beta-K2SO4-type O₄SeTl₂ was studied in PBEsol (remark: it relaxed far from the starting structure), where its unit cell volume equals 519.1 Å³ and its number of formula units Z equals 4.
Within PET-OMat-S (machine-learned potential), BeCdP₄SiSn [I-4] is found to have a unit cell volume of 337.3 Å³ and a number of atoms in the cell of 16.
BiKMg₂NaSb [Aem2] was studied in PBEsol, where its unit cell volume equals 1447 Å³ and its number of atoms in the cell equals 48.
BeSe₂Zn [P-4m2] was studied in LDA, where its unit cell volume equals 76.13 Å³ and its number of atoms in the cell equals 4.